Simulation summary

1. TiPbO4 (C2/c): r²SCAN+rVV10 cell volume (24 atoms) 273.1 Å³
2. CuAuSn (R-3m): r2SCAN cell volume (hexagonal axes, Z = 6) 343.9 Å³
3. Fe2NaOF5 (Imm2): PBE+U cell volume (18 atoms) 238.7 Å³
4. Cu2YNa3Se4 (Pmma): HSE06 cell volume (Z = 2) 429.2 Å³